According to HSE06, MnInPuCl₆ (P3̄1c, #163) has a magnitude of the largest Pu magnetic moment within atomic spheres of 4.71 μ_B and a magnitude of the largest Mn magnetic moment within atomic spheres of 4.50 μ_B.
According to HSE06, Fe(SO4)2 (C2/m) has a magnitude of the largest Fe magnetic moment within atomic spheres of 4.09 μ_B and a magnitude of the largest O magnetic moment within atomic spheres of 0.27 μ_B.
At the HSE06 level, PbCoPaO₅ (C2/c, #15) shows a magnitude of the largest Co magnetic moment within atomic spheres of 2.93 μ_B and a magnitude of the largest O magnetic moment within atomic spheres of 0.17 μ_B.
According to HSE06, CuCdZnF₆ (P3̄1c, #163) has a magnitude of the largest Cu magnetic moment within atomic spheres of 0.83 μ_B.
According to HSE06, NiCoF₄ (Cmmm, #65) has a magnitude of the largest Co magnetic moment within atomic spheres of 2.65 μ_B and a magnitude of the largest Ni magnetic moment within atomic spheres of 1.76 μ_B.
According to HSE06, AgCd₃Br₈ (C2/m, #12) has a magnitude of the largest Ag magnetic moment within atomic spheres of 0.32 μ_B and a magnitude of the largest Br magnetic moment within atomic spheres of 0.15 μ_B.
According to HSE06, Bi₂Cu₅B₄O₁₄ (P1̄, #2) has a magnitude of the largest Cu magnetic moment within atomic spheres of 0.76 μ_B and a magnitude of the largest O magnetic moment within atomic spheres of 0.14 μ_B.
At the HSE06 level, Cu2IrO5 (C2/c) shows a magnitude of the largest Cu magnetic moment within atomic spheres of 0.93 μ_B, a magnitude of the largest O magnetic moment within atomic spheres of 0.25 μ_B and a magnitude of the largest Ir magnetic moment within atomic spheres of 0.17 μ_B.
According to HSE06, Ba₃BiN₂ (Cmcm, #63) has a magnitude of the largest N magnetic moment within atomic spheres of 0.20 μ_B.
At the HSE06 level, CuFe₃(PO₄)₄ (Pm, #6) shows a magnitude of the largest Fe magnetic moment within atomic spheres of 4.05 μ_B and a magnitude of the largest O magnetic moment within atomic spheres of 0.10 μ_B.
At the HSE06 level, TlFePaO₅ (P1̄, #2) shows a magnitude of the largest Fe magnetic moment within atomic spheres of 3.78 μ_B, a magnitude of the largest Tl magnetic moment within atomic spheres of 0.17 μ_B and a magnitude of the largest O magnetic moment within atomic spheres of 0.14 μ_B.
At the HSE06 level, NaAg2AcF8 (I422) shows a magnitude of the largest Ag magnetic moment within atomic spheres of 0.62 μ_B.
According to HSE06, Y₂Te (C2/m, #12) has a magnitude of the largest Y magnetic moment within atomic spheres of 0.26 μ_B.
According to HSE06, RbInUBr₆ (P3̄1c, #163) has a magnitude of the largest U magnetic moment within atomic spheres of 1.95 μ_B.
At the HSE06 level, C₂₂H₂₂Cl₂CuN₂O₈S₂ (P1̄, #2) shows a magnitude of the largest Cu magnetic moment within atomic spheres of 0.65 μ_B.
According to HSE06, GeVO₄ (I4̄, #82) has a magnitude of the largest V magnetic moment within atomic spheres of 0.74 μ_B.
According to HSE06, tetragonal perovskite SrCrO₃ has a magnitude of the largest Cr magnetic moment within atomic spheres of 1.67 μ_B. When it is measured, the ordered moment is 0.8 μB (tetragonal perovskite, for Cr, minority tetragonal phase).
According to HSE06, V₂O₃F₃ (P1, #1) has a magnitude of the largest V magnetic moment within atomic spheres of 0.73 μ_B and a magnitude of the largest O magnetic moment within atomic spheres of 0.12 μ_B.
According to HSE06, Y₆Se₂S₃ (R3̄m, #166) has a magnitude of the largest Y magnetic moment within atomic spheres of 0.13 μ_B.
At the HSE06 level, MgNi2(SeO3)2Cl2 (C2/m) shows a magnitude of the largest Ni magnetic moment within atomic spheres of 1.72 μ_B.
At the HSE06 level, Ca2MnI6 (R-3) shows a magnitude of the largest Mn magnetic moment within atomic spheres of 4.65 μ_B.
At the HSE06 level, LiAgFeBr₅ (C2/c, #15) shows a magnitude of the largest Fe magnetic moment within atomic spheres of 3.90 μ_B and a magnitude of the largest Br magnetic moment within atomic spheres of 0.14 μ_B.
At the HSE06 level, AgGa₂S₄ (P4̄2m, #111) shows a magnitude of the largest S magnetic moment within atomic spheres of 0.15 μ_B and a magnitude of the largest Ag magnetic moment within atomic spheres of 0.12 μ_B.
According to HSE06, Sr2CrHfO6 (I4/m) has a magnitude of the largest Cr magnetic moment within atomic spheres of 1.67 μ_B.
According to HSE06, CsFe₂PdBr₈ (P1, #1) has a magnitude of the largest Fe magnetic moment within atomic spheres of 3.88 μ_B, a magnitude of the largest Pd magnetic moment within atomic spheres of 1.09 μ_B and a magnitude of the largest Br magnetic moment within atomic spheres of 0.14 μ_B.
At the HSE06 level, Be2MnI8 (C2/m) shows a magnitude of the largest Mn magnetic moment within atomic spheres of 4.25 μ_B and a magnitude of the largest I magnetic moment within atomic spheres of 0.12 μ_B.
At the HSE06 level, Ba₂CuTeO₆ (I4/mmm, #139) shows a magnitude of the largest Cu magnetic moment within atomic spheres of 0.77 μ_B.
At the HSE06 level, V₂O₃ (P2₁/c, #14) shows a magnitude of the largest V magnetic moment within atomic spheres of 1.53 μ_B. In experiments on V2O3 (monoclinic, C2/c), the ordered moment is 1.2 μB (for V, antiferromagnetic phase).
At the HSE06 level, AgV₂O₆ (C2/c, #15) shows a magnitude of the largest Ag magnetic moment within atomic spheres of 0.53 μ_B.
At the HSE06 level, Mn₅Ti(PO₄)₆ (P1, #1) shows a magnitude of the largest Mn magnetic moment within atomic spheres of 4.24 μ_B.
According to HSE06, NiPd₃Se₆ (R3, #146) has a magnitude of the largest Ni magnetic moment within atomic spheres of 1.20 μ_B.
According to HSE06, BaYb2CoO5 (Pnma) has a magnitude of the largest Co magnetic moment within atomic spheres of 2.51 μ_B and a magnitude of the largest Yb magnetic moment within atomic spheres of 0.98 μ_B.